vdW-DF2 predicts that layered lithium cobalt oxide has a unit cell volume (hexagonal axes) of 105.1 Å³ and a number of formula units Z of 3.
DFT-PBEsol gives tetragonal Mn2Fe4Al3In3 (I4/mmm) (remark: doubtful: it relaxed to a cell whose proportions differ from the given one's by over 8%) a cell volume V of 336.4 Å³ and a number of atoms in the cell of 24.
r²SCAN+D4 predicts that orthorhombic MgLuNO (Pmma) has a cell volume of 107.8 Å³, a number of atoms in the cell of 8 and a volume per atom of 13.47 Å³.
r²SCAN+rVV10 gives orthorhombic OsSiS (Pmn2_1) a volume of the unit cell (Z = 2) of 91.20 Å³ and a volume per atom of 15.20 Å³.
DFT-PBEsol gives trigonal ScBN2 (P3m1) a volume of the unit cell (4 atoms) of 39.97 Å³.
DFT-PBEsol predicts that monoclinic Ti2V3C4 (C2/m) has a cell volume (Z = 2) of 180.7 Å³.
DFT (LDA) gives GeSi8C (R3m) a cell volume V (hexagonal axes, 30 atoms) of 534.1 Å³.
DFT-HSE06 predicts that Pb2NH (P-3m1) has a unit cell volume (4 atoms) of 70.16 Å³.
PET-OMAD-S (machine-learned potential) predicts that tetragonal Ru4Rh5 (I4/mmm) has a unit cell volume (18 atoms) of 241.6 Å³ and a volume per atom of 13.42 Å³.
DFT-r2SCAN gives monoclinic Mg2Cd2STe3 (Cm) a cell volume V of 504.9 Å³ and a number of formula units Z of 2.
DFT-r2SCAN predicts that orthorhombic Nb2Pd (Fmmm) has a unit cell volume (12 atoms) of 201.4 Å³ and a volume per atom of 16.78 Å³.
DFT-PBEsol predicts that monoclinic ScInSi2O7 (C2) has a unit cell volume (22 atoms) of 258.1 Å³ and a volume per atom of 11.73 Å³.